Computed values

TiCu [P6_3/mmc] | DFT (r2SCAN) (remark: doubtful) | volume of the conventional unit cell (4 atoms): 64.79 Å³
NiPdBi2 [Pmma] | DFT (r2SCAN) | volume of the conventional unit cell: 167.7 Å³ | number of atoms in the cell: 8 | volume per atom: 20.96 Å³
orthorhombic Y2TiO5 | hybrid DFT (HSE06) | volume of the conventional unit cell: 426.2 Å³ | number of atoms in the cell: 32
HgCdSe2 [P-4m2] | r²SCAN+rVV10 | volume of the conventional unit cell: 114.8 Å³ | number of formula units Z: 1
K2HgSnSSe3 [Cm] | DFT (r2SCAN) | volume of the conventional unit cell: 496.5 Å³ | number of atoms in the cell: 16 | volume per atom: 31.03 Å³
Ti2Cl3Br3 [Pm] | DFT (LDA) | volume of the conventional unit cell: 377.0 Å³ | number of formula units Z: 2
InTaO2 [P21/m] | DFT (r2SCAN) | volume of the conventional unit cell (80 atoms): 1401 Å³
Sr6Si2SO [C2/m] | B1WC | volume of the conventional unit cell: 573.3 Å³ | number of formula units Z: 2